{"formula": "MgHfZn2", "sg": "Fm-3m", "xc": "TPSS", "conventional cell volume (Z = 4) [Å³]": 269.8, "volume per atom [Å³]": 16.86}
{"formula": "GeMg3O4", "sg": "R-3m, rhombohedral", "xc": "SevenNet-0 (machine-learned potential)", "conventional cell volume (hexagonal axes) [Å³]": 252.3, "number of atoms in the cell": 24}
{"formula": "Mg-Cr-Rh compound MgCr7Rh2", "sg": "P4/mmm, tetragonal", "xc": "r²SCAN", "conventional cell volume (Z = 1) [Å³]": 134.9}
{"formula": "MoIr4Rh2Ga", "sg": "P4/mmm", "xc": "HSE06", "conventional cell volume [Å³]": 111.6, "number of formula units Z": 1}